Simulation summary

Compound; Space group; Theory; Remark; Result
GaAl2In2Sb5; Cm; DFT (PBEsol); -; "unit cell volume 623.1 Å³; number of formula units Z 2; volume per atom 31.16 Å³"
Cu3AgAl4O8; R-3m; SevenNet-0 (machine-learned potential); -; "volume of the unit cell (hexagonal axes) 504.7 Å³; number of formula units Z 3"
MgYPdAg; F-43m; r²SCAN+D3(BJ); -; "conventional cell volume 313.2 Å³; number of formula units Z 4"
cassiterite (SnO2); -; HSE06 hybrid DFT; -; unit cell volume (6 atoms) 72.12 Å³
ordered Mg0.5Cd0.5Se0.5Te0.5; R3m; r2SCAN meta-GGA; -; "unit-cell volume (hexagonal axes) 369.0 Å³; number of atoms in the cell 12"
Sc3NiZn2; P4/mmm; DFT (PBEsol); -; "conventional cell volume 102.1 Å³; number of formula units Z 1"
HfNbN2; P4/mmm; DFT (PBE); -; cell volume (4 atoms) 45.41 Å³
Co15IrPt56; P-31m; r2SCAN meta-GGA; -; "unit cell volume (72 atoms) 1053 Å³; volume per atom 14.62 Å³"
MgCdTe2; R3m; r²SCAN+rVV10; -; "volume of the unit cell (hexagonal axes) 407.8 Å³; number of formula units Z 3"
CsInH4; I-42m; r²SCAN+rVV10; -; cell volume (Z = 2) 283.9 Å³
Y2PBr2; P-3m1; optB86b-vdW; -; "unit cell volume 132.8 Å³; number of formula units Z 1"
K2Be3Se4; Ibam; r2SCAN meta-GGA; -; "cell volume 783.7 Å³; number of formula units Z 4"
LiVSeS2; Cm; HSE06 hybrid DFT; -; "conventional cell volume 237.2 Å³; number of atoms in the cell 10"
ikunolite (Bi4S3); R-3m; LAK; doubtful: it relaxed to a cell whose proportions differ from the given one's by over 8%; "volume of the unit cell (hexagonal axes, Z = 3) 670.6 Å³; volume per atom 31.93 Å³"
Ca3CoMnO6; C2/c; r²SCAN+U+rVV10; -; unit-cell volume (Z = 4) 501.6 Å³
Y2V2AlSb; Amm2; SevenNet-l3i5 (machine-learned potential); not the ground state; "cell volume V 264.2 Å³; number of formula units Z 2"
AuInTe2; Pccm; r²SCAN+rVV10; -; "unit cell volume 258.0 Å³; number of formula units Z 2"
HfPt9Al2; P4/mmm; r2SCAN meta-GGA; -; cell volume V (Z = 1) 182.2 Å³
Cs2HgNp3S8; R3m; r²SCAN+rVV10; -; "cell volume V (hexagonal axes) 1386 Å³; number of atoms in the cell 42; volume per atom 33.00 Å³"
ordered Ga0.875Al0.125P0.25As0.75; R3; GFN1-xTB (tight binding); -; unit cell volume (hexagonal axes, 48 atoms) 1028 Å³
RbBaInAs2; Cmc21; HSE06 hybrid DFT; -; "cell volume V (20 atoms) 698.2 Å³; volume per atom 34.91 Å³"
Na3NbO4; P4_122; r2SCAN meta-GGA; -; unit cell volume (Z = 4) 384.6 Å³
MgZn2Ir; Fm-3m; AM05+SOC; -; "unit cell volume 228.6 Å³; number of formula units Z 4"
Ni2Zn11; I-43m; r2SCAN meta-GGA; -; volume of the conventional unit cell (52 atoms) 684.8 Å³